{"formula": "HfGe₂F₈", "sg": "C2/m", "xc": "the RPA on parting layers (on PBEsol's orbitals, with r²SCAN+D4's spacing and relaxation)", "exfoliation energy by the RPA [meV/Å²]": 9.3}